| compound | symmetry | functional | lowest optical phonon frequency at Γ (imaginary shown as negative) [cm⁻¹] | mean coefficient of linear thermal expansion at room temperature [ppm/°C] | macroscopic Grüneisen parameter at room temperature | Cp (300 K) [J/(mol K)] | entropy at 298.15 K [J/(mol K)] |
|---|---|---|---|---|---|---|---|
| Y2Se3 | C2/m, No. 12 | r2SCAN | 77.18 | 10.31 | 0.998 | 120.85 | 186.30 |